First-principles data

In experiments on SrTe (Fm-3m), the cohesive energy is 660 kJ/mol, or 3.42 eV per atom (heats of formation). diffusion Monte Carlo on cohesion (with LDA's fixed nodes) gives rock-salt strontium telluride a DMC cohesive energy of 4.11 eV per atom.